First-principles data

r2SCAN with HSE06 band edges gives interstitial H in Cu2ZnSnSeS3 (P1) (in the growth that favours it most) a formation energy E<sub>f</sub> of the defect with charge +1 for a Fermi level at the top of the valence band of 0.92 eV, a formation energy E<sub>f</sub> of the defect with charge 0 for a Fermi level at the top of the valence band of 2.06 eV and a formation energy E<sub>f</sub> of the defect with charge -1 for a Fermi level at the top of the valence band of 2.88 eV. r2SCAN+rVV10 with HSE06 band edges gives Pb on the Bi site in tetradymite (Bi<sub>2</sub>Te<sub>2</sub>S) (growth conditions giving the lowest defect formation energy) a formation energy E<sub>f</sub> of the defect with charge 0 for a Fermi level at the top of the valence band of 0.65 eV and a formation energy E<sub>f</sub> of the defect with charge -1 for a Fermi level at the top of the valence band of 0.65 eV. r2SCAN+rVV10 with HSE06 band edges gives W vacancy in WMoS4 (Cmm2) (in the growth that favours it most) a formation energy E<sub>f</sub> of the defect with charge -4 for a Fermi level at the top of the valence band of 8.36 eV. r2SCAN+rVV10 with HSE06 band edges gives Se on the Br site in potassium indium bromide (KInBr<sub>3</sub>) (P-3) (Wyckoff site 6g, x = 0.09, y = 0.39, z = 0.12, growth conditions minimizing the defect's E<sub>form</sub>) a formation energy E<sub>f</sub> of the defect with charge +3 for a Fermi level at the top of the valence band of -0.82 eV, a formation energy E<sub>f</sub> of the defect with charge +2 for a Fermi level at the top of the valence band of -0.55 eV, a formation energy E<sub>f</sub> of the defect with charge +1 for a Fermi level at the top of the valence band of -0.01 eV, a formation energy E<sub>f</sub> of the defect with charge 0 for a Fermi level at the top of the valence band of 1.15 eV and a formation energy E<sub>f</sub> of the defect with charge -1 for a Fermi level at the top of the valence band of 2.95 eV.